Calculated properties

| Crystal | Space group | Case | Theory | Remark | Result | experimental value |
|---|---|---|---|---|---|---|
| Rb₄ZnCdSiSn | Cm | - | r²SCANh | - | calculated bandgap energy 0.89 eV | - |
| KAg₂LaCl₆ | R3 | - | r²SCAN+rVV10 | - | E above hull 81 meV atom⁻¹; cohesion energy 3.75 eV/atom; density ρ 3.63 g/cm3 | - |
| Cs2SnI4Br2 | C2/m | - | r²SCAN+rVV10 | has imaginary modes; without LO-TO splitting | maximum zone-center phonon frequency (no LO-TO splitting) 197 cm⁻¹ | - |
| La₈Bi₃SbTe₄ | R3̄m | - | r²SCAN+rVV10 | - | density of states at the Fermi level 0.46 per eV per atom | - |
| Sr₃Al₂Sb₄ | C2/m | - | r²SCAN+rVV10 | - | volume per atom 31.6 A^3/atom | - |
| rutile SnO2 | P42/mnm | temperature: 300 | Boltzmann equation in the hybrid HSE06 | - | orientationally averaged κph at T = 300 K from the BTE with HSE06 force constants 46.87 W/m·K; HSE06-BTE phonon thermal conductivity at 300 K, minimised over all directions 39.70 W/m·K; lattice thermal conductivity anisotropy ratio κ_max/κ_min at 300 K (BTE, HSE06) 1.54; average fractional linewidth Γ/ω at T = 300 K from the HSE06 phonon BTE 0.69 %; wave-like tunneling fraction of κL at 300 K from the Boltzmann transport equation with HSE06 0.36 % | thermal conductivity 30.3 W/(m K) (ceramic, 311 K, 98% SnO2, bulk density 6.62 g/cm3) |
| fluorite EuF₂ | - | - | r2SCAN | - | magnetization M 2.33 μB per atom | - |
| fcc Au(110) grown on monoclinic LaNbO₄(010) | - | - | r²SCAN+rVV10 | this method failed a lab check: work of separation | interfacial work of separation 0.684 J m-2 | - |
| Ta₂W₃N₅ | P6̄m2 | - | LDA | - | density of states within about 0.2 eV of the Fermi energy 0.386 states/eV per atom | - |
| Rb₂K₂HgP₂ | R3̄m | - | r²SCAN+rVV10 | - | E(VB) − E(VB−1) 0.14 eV | - |
| In2Si2O7 | C2/m | (20-1) surface | r²SCAN+rVV10 | - | surface energy γ 1.41 J m-2 | - |
| wurtzite MgTe | P63mc | +3% biaxial strain in the (0001) plane, other dimensions held | HSE06 | - | calculated minimum direct band gap 2.924 eV; strain-induced change in total energy 15.31 meV atom⁻¹; mean in-plane stress σ∥ (positive = tensile) 2.309 GPa | unstrained MgTe (β, wurtzite, P63mc): band gap 3.49 eV (direct) |